Computed values

compound	space group	case	observed	functional	result
Tl2GaF8	C2/m	-	-	r2SCAN	daylight transmittance of a 10 nm film 99 %; width of the hyperbolic region 0.40 eV; average interband contribution to Im(ε) in the 800–2500 nm range 3.0
wittichenite-type Cu3SbS3	-	-	-	r2SCAN	Kurtz–Perry effective second-harmonic generation coefficient d_KP 12.1 pm/V; maximum second-order NLO coefficient d for co-polarized fundamental and SH waves 16.6 pm/V; Miller's delta 0.021 pm/V
Ga5AgTe8	C2, No. 5	-	-	r²SCAN+rVV10	calculated E_g 0.34 eV
ScCrRh4Al2	P4/mmm	-	-	r2SCAN	ρλ along the worst axis 48.8 ×10⁻¹⁶ Ω m²
FeRh4La2As3	P-4m2, No. 115	-	-	PBEsol	N(E) within ~0.2 eV of E_F 0.576 states/eV per atom; spin polarisation near the Fermi level -8.57 %; VRH shear modulus G 61.47 GPa; Hill-averaged Young's modulus 162.7 GPa; C11 226.2 GPa; C12 99.02 GPa
V2Ni2PbO8	R-3, No. 148	-	-	r²SCAN+U	formation enthalpy -1.91 eV atom⁻¹
NiCo2ScC	P4/mmm, No. 123	-	-	r2SCAN	DOS at the Fermi level 0.33 per eV per atom
C6Cl8O4	P-1, No. 2	-	-	LDA	calculated minimum direct band gap 2.405 eV
pyrochlore Sc2Si2O7	Fd-3m	(110) surface, ending in half a plane of ScSi over 2 O	-	r2SCAN	calculated forbidden gap width at the crystal surface 3.86 eV
Zr2C	Fd-3m, No. 227	same cell size and shape as Ti2C	-	rMS-RPBEl	N(E) within ~0.4 eV of E_F 0.551 states/eV per atom
TiNb2N	P4/nmm	-	-	r²SCAN+SOC	formation enthalpy -0.86 eV atom⁻¹
SrLi4P2	R-3m, No. 166	-	-	r2SCAN	shear modulus G 38.3 GPa; modulus of elasticity in tension 89.1 GPa; Poisson's ratio σ 0.16; density ρ 2.36 g/cm3; bulk modulus −V(∂P/∂V) 44.2 GPa; Ranganathan–Ostoja-Starzewski anisotropy index 0.26
Ni2Mn3	P4/mmm, No. 123	-	-	r2SCAN	mean Bader basin volume V_Bader of Mn 12.3 Å³; mean Bader basin volume V_Bader of Ni 13.8 Å³
Al5TiMg2	I4/mmm, No. 139	-	-	r2SCAN	V_zz(Mg) -0.15 ×10²¹ V/m²; (V_xx − V_yy)/V_zz at the Mg site 0.00; absolute value of the nuclear quadrupole coupling constant of magnesium 0.719 MHz; max. NQR freq. (Mg) 0.216 MHz; V_zz(Ti) -2.50 ×10²¹ V/m²; (V_xx − V_yy)/V_zz at the Ti site 0.00
AlMnZr(010) surface	Cmcm, No. 63	-	-	r2SCAN	electron work function 3.76 eV
Ba2NbO9P2F	P21, No. 4	-	-	r2SCAN	electron DOS effective mass 4.5 m_0; conduction band effective density of states N_c at room temperature 2.4e+20 cm⁻³; energy separation to the next conduction band 0.29 eV; hole effective mass 8.2 m_0; hole density-of-states effective mass 7.0 m_0; effective density of states in the valence band at room temperature 4.6e+20 cm⁻³
nalipoite (Li2NaPO4)	-	-	density 2.58 g/cm³ (nalipoite, single crystal)	r2SCAN	E_hull 0.0 meV/atom; cohesive energy (E_coh) 4.90 eV atom⁻¹; density ρ 2.62 g/cm3
AuCuTe4	P2/c, No. 13	-	-	r²SCAN+rVV10	average Cu Bader charge 0.20 e; average Au Bader charge -0.26 e; average Te Bader charge 0.02 e
SnCu3	P63/mmc, No. 194	vacancy-mediated copper self-diffusion, path: the easiest	-	r²SCAN on a learned potential's paths	diffusion energy barrier 0.52 eV
Ru2OBr8	C2/m, No. 12	-	-	r²SCAN+rVV10 shifted to the HSE06 gap	calculated blueshift of the absorption onset from the bandgap 0.21 eV; photon energy at which the direct absorption coefficient reaches 10 μm⁻¹ 1.06 eV; theoretical maximum power conversion efficiency of a 0.5 μm thick solar cell from direct absorption 22.9 %
Al3Au2RhHf3	P-62m, No. 189	-	-	r2SCAN	interband ε_2 at 0.5 eV 34; interband ε_2 at 0.75 eV 32; interband ε_2 at 1 eV 30; interband ε_2 at 1.25 eV 27; interband ε_2 at 1.5 eV 30; interband ε_2 at 2 eV 18
Ga3BP3Sb	Amm2, No. 38	-	-	MACE-MPA-0 (machine-learned potential)	lowest ω_opt(Γ) (< 0 if imaginary) 41.15 cm^-1
ZnWO4	P2/c	-	-	GW (G₀W₀@r²SCAN)	calculated minimum direct energy gap 4.58 eV; Z(VBM) 0.76; quasiparticle renormalization factor Z at the CBM 0.80; bandgap calculated with spin–orbit coupling (SOC) 4.57 eV; calculated minimum direct band gap with spin-orbit coupling 4.57 eV
Ba3P2Se4O4	P-1, No. 2	300 K	-	r2SCAN	wavenumber below which modes carry 50% of the heat in a polycrystal with 100 nm grains 36 cm^-1; wavenumber below which modes carry 90% of the heat in a polycrystal with 100 nm grains 148 cm^-1